First-principles data

tetragonal SrIr2GeAs (No. 107)
functional: DFT (r2SCAN)
400–700 nm absorption cross section per volume of a sphere in water in the small-particle limit: 18 μm²/μm³
700–1350 nm absorption cross section per volume of a sphere in water in the small-particle limit: 6.0 μm²/μm³

trigonal Co2AlSi2 (No. 164)
functional: DFT (r2SCAN)
400–700 nm absorption cross section per volume of a sphere in water in the small-particle limit: 15 μm²/μm³
700–1350 nm absorption cross section per volume of a sphere in water in the small-particle limit: 8.2 μm²/μm³

Ca4Cu4Si3 (Cmcm)
functional: DFT (r2SCAN)
400–700 nm absorption cross section per volume of a sphere in water in the small-particle limit: 23 μm²/μm³
700–1350 nm absorption cross section per volume of a sphere in water in the small-particle limit: 5.3 μm²/μm³

TiIr2Cu (P4/mmm)
functional: DFT (r2SCAN)
400–700 nm absorption cross section per volume of a sphere in water in the small-particle limit: 6.7 μm²/μm³
700–1350 nm absorption cross section per volume of a sphere in water in the small-particle limit: 3.1 μm²/μm³

monoclinic La4PtPTe2 (No. 10)
functional: r2SCAN+rVV10
400–700 nm absorption cross section per volume of a sphere in water in the small-particle limit: 8.7 μm²/μm³
700–1350 nm absorption cross section per volume of a sphere in water in the small-particle limit: 12 μm²/μm³

Y3PTe2 (C2/m)
functional: r2SCAN+rVV10
400–700 nm absorption cross section per volume of a sphere in water in the small-particle limit: 13 μm²/μm³
700–1350 nm absorption cross section per volume of a sphere in water in the small-particle limit: 15 μm²/μm³

orthorhombic Sr3Ir2Ge3 (No. 63)
functional: DFT (r2SCAN)
400–700 nm absorption cross section per volume of a sphere in water in the small-particle limit: 23 μm²/μm³
700–1350 nm absorption cross section per volume of a sphere in water in the small-particle limit: 8.7 μm²/μm³

Ti3NiIr2In2Ga (Amm2)
functional: DFT (r2SCAN)
400–700 nm absorption cross section per volume of a sphere in water in the small-particle limit: 10 μm²/μm³
700–1350 nm absorption cross section per volume of a sphere in water in the small-particle limit: 2.6 μm²/μm³

orthorhombic Sr2InGa3 (No. 69)
functional: DFT (r2SCAN)
400–700 nm absorption cross section per volume of a sphere in water in the small-particle limit: 15 μm²/μm³
700–1350 nm absorption cross section per volume of a sphere in water in the small-particle limit: 5.2 μm²/μm³

MgAg3ZnAl (Cmcm)
functional: DFT (r2SCAN)
400–700 nm absorption cross section per volume of a sphere in water in the small-particle limit: 14 μm²/μm³
700–1350 nm absorption cross section per volume of a sphere in water in the small-particle limit: 3.5 μm²/μm³

rhombohedral Mg2Pt3Ga (No. 166)
functional: DFT (r2SCAN)
400–700 nm absorption cross section per volume of a sphere in water in the small-particle limit: 17 μm²/μm³
700–1350 nm absorption cross section per volume of a sphere in water in the small-particle limit: 3.4 μm²/μm³

hexagonal TiTaGeC (No. 186)
functional: DFT (r2SCAN)
400–700 nm absorption cross section per volume of a sphere in water in the small-particle limit: 15 μm²/μm³
700–1350 nm absorption cross section per volume of a sphere in water in the small-particle limit: 5.8 μm²/μm³